DFT results

Crystal	Symmetry	Theory	Remark	Magnetic moment [μB/formula unit]
Li3WO4 (lithium tungsten oxide)	P2/c, no. 13	r²SCAN	the magnetic order is undecided	0.00